compound; symmetry; theory; result; experimental value
CuAsF5; C2/c, monoclinic; r2SCAN+U+rVV10; "energy above hull (E_hull) 61 meV atom⁻¹; crystallographic density D_x 4.29 g cm⁻³"; -
Ga4O3(BO3)2; C2/m, monoclinic; r2SCAN; "energy above hull (E_hull) 76 meV atom⁻¹; cohesive energy per atom 5.47 eV per atom; crystallographic density D_x 4.15 g cm⁻³"; -
Ac2ZnCoO6; Fm-3m, cubic; r2SCAN+U; "energy above hull (E_hull) 0.0 meV atom⁻¹; crystallographic density D_x 9.28 g cm⁻³; E_form (SOC) -2.592 eV per atom"; -
trivanadium heptoxide; Pmmn, orthorhombic; r2SCAN+U+rVV10; "energy above hull (E_hull) 43 meV atom⁻¹; crystallographic density D_x 3.65 g cm⁻³"; V3O7 (C2/c): density 3.61 g/cm³